monoclinic Ni2AlSi2Ge (P21, no. 4) by SevenNet-l3i5 (machine-learned potential) -> S-wave velocity of the polycrystalline material 2.796 km s⁻¹, Debye characteristic temperature from elastic data 391.4 K
amorphous Al19Si11.2Mg6.6Ti1.9O61.3 by r2SCAN (remark: a learned potential made the glass) -> per-atom formation energy -3.029 eV per atom
orthorhombic FeAsSe (Pmn21, no. 31) by r2SCAN with spin–orbit coupling -> magnetocrystalline anisotropy K 0.24 MJ/m³, magnetocrystalline anisotropy (MCA) 0.073 meV per magnetic atom
CrB-type ThPt by r2SCAN -> density 14.37 g/cm3, energy relative to competing phases -135 meV atom⁻¹, cohesive energy Ec 7.12 eV per atom, N(EF) 0.61 per eV per atom
rhombohedral SrBi2Te4 (R-3m, no. 166) by r2SCAN+rVV10 -> density 6.74 g/cm3, energy relative to competing phases 39 meV atom⁻¹, cohesive energy Ec 3.17 eV per atom
tetragonal Tl3BiSe4 (I4/mmm, no. 139) by LDA (remark: without LO-TO splitting) -> highest-frequency Γ mode without LO–TO splitting 128 cm⁻¹
orthorhombic In3Ga2P3As2 (Imm2, no. 44), under biaxial strain of -1% in the (001) plane by HSE06 -> lowest zone-center optical phonon frequency (negative if imaginary) 52.62 cm⁻¹
monoclinic ZnSbF5 (P21/c, no. 14) by r2SCAN -> occupation n_3d per Zn atom 10, VBM-referenced center of mass of the occupied Zn 3d partial DOS -4.04 eV, occupation n_5s per Sb atom 1.7, VBM-referenced center of mass of the occupied Sb 5s partial DOS -5.12 eV, occupation n_5p per Sb atom 1.1, VBM-referenced center of mass of the occupied Sb 5p partial DOS -4.26 eV
monoclinic ZnP2 by r2SCAN -> thermal expansion coefficient along the a axis at room temperature 7.4 ppm/°C, αb (300 K) 6.1 ppm/°C, αc(300 K) 7.5 ppm/°C
tetragonal Am2Bi (I4/mmm, no. 139) by r2SCAN+rVV10 -> closest Am–Bi contact distance 3.27 Å, nearest-neighbour Am–Am distance 3.33 Å
monoclinic Cd2SeTe (Pm, no. 6), neutral Cu at an interstitial site, 24 atoms per supercell by HSE06 -> calculated widest band gap in the vicinity of the Fermi level 0.825 eV, calculated HOMO-LUMO gap 0.000 eV
amorphous Fe78Co12B10 by r2SCAN (remark: a learned potential made the glass) -> harmonic specific heat at 500 K 0.462 J g⁻¹ K⁻¹, harmonic specific heat at 600 K 0.468 J g⁻¹ K⁻¹
L12 PtNi3, under biaxial strain of -1% in the (110) plane by PET-OMat-S (machine-learned potential) -> lowest zone-center optical phonon frequency (negative if imaginary) 152.1 cm⁻¹
polar orthorhombic hafnia-type ZrO2(100) with a Cu(001) overlayer by r2SCAN+rVV10 (remark: this method failed a lab check: a work of adhesion's change between two substrates) -> interface separation energy 1.05 J/m², W_adh (upper limit 2 × metal surface energy) 1.05 J/m², θc 119 degrees; vs experiment: Cu on ZrO2: work of adhesion 0.65 J/m² (liquid metal)
LiTl3U2S6 (C2/m) by r2SCAN+rVV10 -> net magnetic moment μ 0.00 μ_B/atom
monoclinic C6H5Br3Se (C2/c, no. 15) by r2SCAN+rVV10 -> electron m* at 3° relative to the c axis 0.36 m₀, electron effective mass m* along a direction tilted 3° from the reciprocal axis a* 0.54 m₀, me* along b 21 m₀